DFT results

When BaPt4Ga6 [P-6m2] is calculated with r²SCAN, the interband contribution to ε_2 at 0.5 eV is 94, the interband contribution to ε_2 at 0.75 eV is 79, the interband contribution to ε_2 at 1 eV is 51, the interband contribution to ε_2 at 1.25 eV is 33, the interband contribution to ε_2 at 1.5 eV is 21 and the interband contribution to ε_2 at 2 eV is 15.
We ran r2SCAN+rVV10 on CdP6Si42Zn6 [P-31m, no. 162] and found that its volume is 21.4 Å³/atom.
When K3LuF6 [C2/m] is calculated with r2SCAN+SOC, the spin splitting ΔE_VB is 0.00 meV, the linear-in-k valence-band spin-splitting parameter is 0.00 eV Å, the conduction-band spin splitting is 0.00 meV and the k-linear conduction-band spin-splitting coefficient is 0.00 eV Å.
We ran HSE06 on C6H12MnN8O4 [P-1, no. 2] and found that its theoretical energy band gap is 2.10 eV.
When holes in barium trifluoromethanesulfonate (BaC2S2O6F6) [C2/c, no. 15] is calculated with HSE06+SOC (remark: The holes are so heavy that they may hop rather than move in bands, which the calculation assumes), the Seebeck coefficient at 900 K and a carrier concentration of 1e+18 cm⁻³ is 822 μV K⁻¹, the Seebeck coefficient at 900 K and a carrier concentration of 1e+19 cm⁻³ is 623 μV K⁻¹, the Seebeck coefficient at 900 K and a carrier concentration of 1e+20 cm⁻³ is 424 μV K⁻¹ and the Seebeck coefficient at 900 K and a carrier concentration of 1e+21 cm⁻³ is 224 μV K⁻¹.
When La2Ru3Si5 [P4/mnc, no. 128] is calculated with r²SCAN, the mean Bader charge on lanthanum atoms is 1.44 e, the mean Bader charge on ruthenium atoms is -0.88 e and the mean Bader charge on silicon atoms is -0.05 e.
When lutetium nickelate perovskite [P21/c, no. 14] is calculated with r2SCAN+U, the ΔE_hull is 0.0 meV per atom and the mass density is 9.10 g/cm³.
When Sr2Mn(OH)6 [P21/c] is calculated with r2SCAN+U, the phonon free energy F_ph(50 K) is 153 meV per atom, the phonon free energy F_ph(100 K) is 151 meV per atom, the phonon free energy F_ph(200 K) is 143 meV per atom, the phonon free energy F_ph(298 K) is 128 meV per atom, the phonon free energy F_ph(600 K) is 51 meV per atom and the phonon free energy F_ph(1000 K) is -97 meV per atom.
When CaIrNi4 [Cmmm, no. 65] is calculated with r²SCAN, the stiffness coefficient c11 is 199 GPa, the stiffness coefficient c12 is 101 GPa, the stiffness coefficient c13 is 74.1 GPa, the stiffness coefficient c22 is 260 GPa, the stiffness coefficient c23 is 124 GPa and the stiffness coefficient c33 is 274 GPa.
When dipotassium hexafluorozirconate (K2ZrF6) [C2/c, no. 15] is calculated with r²SCAN, the phonon free energy F_ph(50 K) is 46 meV per atom, the phonon free energy F_ph(100 K) is 43 meV per atom, the phonon free energy F_ph(200 K) is 30 meV per atom, the phonon free energy F_ph(298 K) is 7 meV per atom, the phonon free energy F_ph(600 K) is -104 meV per atom and the phonon free energy F_ph(1000 K) is -308 meV per atom.
We ran r²SCAN on the (100) surface of Bi4W2O11Te [P2/c] and found that its surface energy is 0.43 J/m2.
We ran HSE06+SOC on electrons in anticotunnite sodium monosulfide and found that its Seebeck coefficient at 600 K and a carrier concentration of 1e+18 cm⁻³ is -418 μV K⁻¹, its Seebeck coefficient at 600 K and a carrier concentration of 1e+19 cm⁻³ is -226 μV K⁻¹ and its Seebeck coefficient at 600 K and a carrier concentration of 1e+20 cm⁻³ is -78 μV K⁻¹.
When AlNbO4 [I41md] is calculated with r²SCAN, the m_h* (ab plane) is 1.6 m_e and the hole effective mass along c is 2.0 m_e.
We ran r2SCAN+rVV10 on Ca2CdSb2 [Pnma, no. 62] (at 300 kelvin) and found that its intragranular κ_lat along the a axis (grain size 100 nm) is 0.47 W/m·K, its κ_L along b in a single 100 nm grain is 0.79 W/m·K and its lattice thermal conductivity κ_L of an individual 100 nm crystallite along the c axis is 0.53 W/m·K.
When Ga2HfRu [Cmcm, no. 63] (with the lattice vectors of HfCoGa2) is calculated with HSE06, the theoretical energy band gap is 0.00 eV.
When holes in AgAl2CuSe4 [I-42m, no. 121] is calculated with r2SCAN+SOC (remark: The undoped crystal's own electrons and holes change the coefficient by 10 μV/K or more up to 10¹⁸ per cm³ at 900 K, and the second set's often at heavier doping and lower temperature too. Those values hang on the gap, and on giving electrons and holes the same relaxation time. r2SCAN usually makes a gap too narrow. HSE06 gives these bands a gap of 1.68 eV), the Seebeck coefficient at 600 K and a carrier concentration of 1e+18 cm⁻³ is 682 μV K⁻¹, the Seebeck coefficient at 600 K and a carrier concentration of 1e+19 cm⁻³ is 484 μV K⁻¹, the Seebeck coefficient at 600 K and a carrier concentration of 1e+20 cm⁻³ is 293 μV K⁻¹ and the Seebeck coefficient at 600 K and a carrier concentration of 1e+21 cm⁻³ is 137 μV K⁻¹.